K2Cu3SiF12 [Pn-3m]; r²SCAN+rVV10; energetic preference for ferromagnetism over the lowest-lying alternative ordering -96 meV per magnetic atom